Computed values

With r2SCAN, we obtain for Pt7Pd5 (C2/m) a magnetisation of 0.31 T and a spin polarisation at Fermi level of -27 %. With r2SCAN, we obtain for CsEu(NH2)3 (C2/c) a magnetisation of 0.53 T and a spin polarisation at Fermi level of 82 %. With r2SCAN+rVV10, we obtain for SnPu3Rb4Te8 (R-3m) a magnetisation of 0.27 T and a spin polarisation at Fermi level of 81 %. Calculations on UI2F (R3m) with r2SCAN+rVV10 yield a magnetisation of 0.29 T. Calculations on BaNiSe2O6 (C2/c) with r2SCAN+U yield a magnetisation of 0.15 T. With r2SCAN, we obtain for Ba8Si6Bi (Pbcn) a magnetisation of 0.022 T and a spin polarisation at Fermi level of 53 %. With r2SCAN, we obtain for FeRh9Pt2 (P4/mmm) a magnetisation of 0.29 T and a spin polarisation at Fermi level of 0.0 %. Calculations on Fr2EuCl4 (I4/mmm) with r2SCAN+rVV10 yield a magnetisation of 0.30 T. With r2SCAN, we obtain for PtBa3O5 (P4/mbm) a magnetisation of 0.14 T and a spin polarisation at Fermi level of -100 %. With r2SCAN, we obtain for Al2Fe9Nb (P4/mmm) a magnetisation of 1.54 T and a spin polarisation at Fermi level of -21 %. Calculations on FeCuGe (P4/nmm) with r2SCAN yield a magnetisation of 0.67 T and a spin polarisation at Fermi level of -13 %. Calculations on CoTiRuO6 (P-31c) with r2SCAN+U yield a magnetisation of 0.12 T and a spin polarisation at Fermi level of -100 %. Calculations on EuMg5As4 (P-3m1) with r2SCAN yield a magnetisation of 0.36 T and a spin polarisation at Fermi level of 100 %. With r2SCAN+U, we obtain for Cs2TlWF6 (Fm-3m) a magnetisation of 0.17 T. With r2SCAN+U+rVV10, we obtain for VBaKCl6 (P-31c) a magnetisation of 0.087 T. With r2SCAN+rVV10, we obtain for ULaRb2Te4 (P2/m) a magnetisation of 0.11 T. Calculations on Pt3MnCa2Ge4 (P-4m2) with r2SCAN yield a magnetisation of 0.21 T and a spin polarisation at Fermi level of 3 %. With r2SCAN, we obtain for LaMgNi10 (Pmmm) a magnetisation of 0.34 T and a spin polarisation at Fermi level of -59 %. With r2SCAN, we obtain for IrAgCl2F4 (C2/m) a magnetisation of 0.17 T and a spin polarisation at Fermi level of -84 %. With r2SCAN+U, we obtain for GaCrNbO6 (P42nm) a magnetisation of 0.25 T. With r2SCAN, we obtain for PtFe2MnN (P4/mmm) a magnetisation of 1.91 T and a spin polarisation at Fermi level of -65 %. Calculations on Mn5PbCl12 (C2/m) with r2SCAN+U+rVV10 yield a magnetisation of 0.13 T. Calculations on RuMgY3 (Fmmm) with r2SCAN yield a magnetisation of 0.019 T and a spin polarisation at Fermi level of 7 %. Calculations on Pd2CaF11 (I4/mcm) with r2SCAN yield a magnetisation of 0.059 T and a spin polarisation at Fermi level of -94 %. With r2SCAN, we obtain for Ga3ZnZr2 (R-3m) a magnetisation of 0.056 T and a spin polarisation at Fermi level of 8 %. With r2SCAN, we obtain for V2Ru5Ir (Amm2) a magnetisation of 0.065 T and a spin polarisation at Fermi level of 9 %. With r2SCAN+U, we obtain for Cu2Fe3SbP6O24 (P1) a magnetisation of 0.13 T. With r2SCAN, we obtain for AlFe14Ti (Cmmm) a magnetisation of 2.05 T and a spin polarisation at Fermi level of -28 %. Calculations on Zn3Mn3O8 (C2/m) with r2SCAN+U yield a magnetisation of 0.87 T. Calculations on Nb3Te5 (P1) with r2SCAN+rVV10 yield a magnetisation of 0.015 T and a spin polarisation at Fermi level of 24 %. Calculations on Ca2CeWO6 (R-3) with r2SCAN+U yield a magnetisation of 0.17 T. With r2SCAN, we obtain for Pt2Pd2Ni (I4/mmm) a magnetisation of 0.37 T and a spin polarisation at Fermi level of -45 %.